| compound | space group | case | method | remark | result |
|---|---|---|---|---|---|
| Y2TeSe2 | Immm | at 300 K | r2SCAN+rVV10 | - | a-axis lattice thermal conductivity 5.9 W m-1 K-1; κ_ph ∥ b 6.0 W m-1 K-1; κ_L,c 2.9 W m-1 K-1 |
| PbSnTe2 | R-3m | n-type conduction | r2SCAN + spin-orbit coupling | The undoped crystal's own electrons and holes change the coefficient by 10 μV/K or more up to 10¹⁸ per cm³ at 300 K, up to 10¹⁹ at 600 K and up to 10²⁰ at 900 K, and the second set's often at heavier doping and lower temperature too. Those values, of which some even have their sign reversed, hang on the gap, and on giving electrons and holes the same relaxation time. r2SCAN usually makes a gap too narrow. HSE06 gives these bands a gap of 0.06 eV | maximum power factor per unit relaxation time (PF/τ) at 300 K 19 ×10¹⁰ W/(m K² s); maximum power factor per unit relaxation time (PF/τ) at 600 K 67 ×10¹⁰ W/(m K² s); maximum power factor per unit relaxation time (PF/τ) at 900 K 130 ×10¹⁰ W/(m K² s) |
| Ba2GaNbO6 | Fm-3m | Mg(Ga) center, under the most favorable growth conditions for the defect | r2SCAN with HSE06 band edges | - | defect formation energy of the +1 charge state for E_F at the valence band edge 1.66 eV; defect formation energy of the -1 charge state for E_F at the valence band edge 2.18 eV |
| MgScPtCu | F-43m | - | HISS | - | min. optical phonon freq. at Γ (imag. as negative) 87.96 cm^-1 |
| La2CuSi | Amm2 | - | r2SCAN | - | rigidity modulus 23 GPa; tensile modulus 61 GPa |
| CdZnS2 | Pmn21 | - | DD-RSH-CAM | - | theoretical bandgap 3.10 eV |
| W2SiO6 | P1 | non-spin-polarized | r2SCAN | - | mean atomic volume 11.8 A^3/atom |
| Ag2BeSiSe4 | I-4 | - | r2SCAN | - | ratio of bulk modulus to shear modulus 3.25; longitudinal sound velocity v_L 4.06 km s⁻¹; shear wave velocity 1.90 km s⁻¹; mean acoustic wave velocity 2.14 km s⁻¹; Debye temperature θ_D 226 K; lower limit of lattice thermal conductivity 0.55 W m-1 K-1 |